Calculated properties

Formula & Symmetry & System & Method & Result \\
\hline
VCrCa$_2$O$_7$ & Cm & - & r2SCAN+U & distance to the convex hull 53 meV/atom; ρ 3.05 g/cm3 \\
Ag$_2$GeTe$_2$S & Cmc2$_1$ & - & hybrid DFT (HSE06) & mean atomic volume 28.2 Å³/atom \\
FeCaO$_2$I & C2/m & - & r2SCAN+U & average net Bader charge per Ca atom 1.58 e; average net Bader charge per Fe atom 1.84 e; average net Bader charge per O atom -1.33 e; average net Bader charge per I atom -0.77 e \\
V$_8$TaHf$_3$ & P3m1 & - & DFT (r2SCAN) & site-projected magnetic moment of Ta -0.07 Bohr magnetons \\
ScPd2Cu2 & C2/m & - & DFT (r2SCAN) & scandium 3d density of states at the Fermi energy per eV per scandium atom 0.76; palladium 4d density of states at the Fermi energy per eV per palladium atom 0.22; copper 3d density of states at the Fermi energy per eV per copper atom 0.099 \\
Ca6Zn2O & P21/c & (010) surface, ending in Ca over Ca and Zn & DFT (r2SCAN) & surface energy γ 0.56 J/m2 \\
TlCs$_2$Cl$_3$ & Immm & - & DFT (r2SCAN) & electron effective mass 0.72 m0 \\
CuNiSr$_2$ & P6$_3$/mmc & - & r2SCAN+DMFT at 600 K with a fixed double counting, paramagnetic & PM-state E$_{gap}$ (DMFT) 0.0 eV; ratio of the DMFT effective mass to the band mass 1.06; DMFT Sommerfeld coefficient per mole of formula units 8.1 mJ/(mol K²); largest equal-time local moment ⟨m_z²⟩^(1/2) from dynamical mean-field theory (DMFT) 0.81 Bohr magnetons; maximum persistent local magnetic moment along one axis in the paramagnetic state (DMFT) 0.04 Bohr magnetons \\